r2SCAN meta-GGA gives WC-type niobium mononitride a volume of the conventional unit cell of 21.72 Å³ and a number of formula units Z of 1. BEEF-vdW predicts that AgPt8 (I4/mmm) has a volume of the conventional unit cell (Z = 2) of 290.2 Å³ and a volume per atom of 16.12 Å³. MEAM (force field) gives hexagonal close-packed metallic lead a volume of the conventional unit cell of 60.67 Å³ and a number of atoms in the cell of 2. r²SCAN+rVV10 gives Ga3Cu3Te4Se2 (C2) a volume of the conventional unit cell (Z = 4) of 1202 Å³. PET-OMat-S (machine-learned potential) predicts that Ti4Co3Ni (Amm2) has a volume of the conventional unit cell (16 atoms) of 215.3 Å³. DFT-LDA predicts that RePt9 (P-6m2) has a volume of the conventional unit cell of 147.1 Å³, a number of atoms in the cell of 10 and a volume per atom of 14.71 Å³. r2SCAN meta-GGA predicts that VCu3O6 (P-1) has a volume of the conventional unit cell (20 atoms) of 222.4 Å³. r²SCAN+D3 gives gurimite (barium orthovanadate) a volume of the conventional unit cell (hexagonal axes, 39 atoms) of 611.9 Å³. DFT (PBEsol) gives Pt4GeSi3 (Pm) a volume of the conventional unit cell of 122.2 Å³, a number of atoms in the cell of 8 and a volume per atom of 15.27 Å³. DFT (PBEsol) predicts that AlCu2PtSc4 (R-3m) has a volume of the conventional unit cell (hexagonal axes) of 417.1 Å³ and a number of formula units Z of 3. PET-OMat-S (machine-learned potential) gives TaWB (P4/mbm) a volume of the conventional unit cell (Z = 4) of 157.5 Å³. DFT (PBE) gives Lu2Ni3Si (P63/mmc) a volume of the conventional unit cell (Z = 2) of 181.0 Å³. PET-MAD-S 1.6 (machine-learned potential) gives Zn2InCd3Pt2 (I4mm) a volume of the conventional unit cell (Z = 2) of 281.9 Å³. optB86b-vdW gives Y4As3N (Pm-3m) a volume of the conventional unit cell of 176.6 Å³ and a number of atoms in the cell of 8. PW91 gives LiMnPO4 (LMP) (I-4) a volume of the conventional unit cell (Z = 2) of 178.5 Å³. r²SCAN+rVV10 gives AlBeAgTe3 (Cc) a volume of the conventional unit cell of 658.8 Å³ and a number of atoms in the cell of 24. DFT (PBE) predicts that Ge2Sn3O10 (Cmmm) has a volume of the conventional unit cell of 684.2 Å³ and a number of formula units Z of 4. r2SCAN meta-GGA gives TaTi3C4 (Pm-3m) a volume of the conventional unit cell of 83.52 Å³ and a number of formula units Z of 1. DFT-LDA predicts that HgPb3S2Se2 (R3m) has a volume of the conventional unit cell (hexagonal axes, 24 atoms) of 588.0 Å³ and a volume per atom of 24.50 Å³. HSE06 hybrid DFT gives Ir4Pd4Si3Ge (I4mm) a volume of the conventional unit cell of 363.0 Å³ and a number of formula units Z of 2. HSE06 hybrid DFT predicts that BiYSr2O2Te3 (Cm) has a volume of the conventional unit cell (Z = 2) of 504.0 Å³. r²SCAN0 predicts that Ga2Sr3O6 (R-3) has a volume of the conventional unit cell (hexagonal axes, Z = 9) of 1580 Å³ and a volume per atom of 15.96 Å³. HSE06 hybrid DFT gives 3R-copper indium oxide a volume of the conventional unit cell (hexagonal axes) of 164.6 Å³, a number of formula units Z of 3 and a volume per atom of 13.71 Å³. rev-vdW-DF2 predicts that Y2CI2 (P-3m1) has a volume of the conventional unit cell (Z = 1) of 133.7 Å³.